Calculated properties

K3LiIrO4 (C2/c) / r2SCAN / elastic constant (C46) -8.5 GPa
Cs$_4$CuK$_2$O$_8$Si$_2$ (P4$_2$/mnm) / r2SCAN / bulk over shear modulus 2.49 / longitudinal sound speed 3.85 km/s / transverse sound speed 1.97 km/s / mean sound speed 2.21 km/s / Debye temperature 243 K / minimum lattice thermal conductivity 0.59 W/(m K)
Cd$_2$Se$_3$Zn (Imm2), point defect Fe$_\text{Zn}$, in the growth that favours it most / r2SCAN+rVV10 with HSE06 band edges / formation energy with Fermi level at valence band top (charge +1) -0.39 eV / formation energy with Fermi level at valence band top (charge 0) 0.36 eV / formation energy with Fermi level at valence band top (charge -1) 2.63 eV
Rb$_2$Te$_3$V (P$\bar{1}$) / r2SCAN+rVV10 shifted to the HSE06 gap / computed onset above band gap 0.04 eV / onset of direct absorption at 10 per μm 1.93 eV / direct absorption at 589 nm 12 per μm / efficiency of an ideal solar cell 0.5 μm thick by direct absorption 28.3 %